Computed values

InAl3NAs3 (Cm); CHGNet 0.3.0 (machine-learned potential); unit-cell volume 340.7 Å³; number of formula units Z 2
Rb2NaBeF6 (Fm-3m); DFT (PBEsol); unit-cell volume (Z = 4) 544.4 Å³; volume per atom 13.61 Å³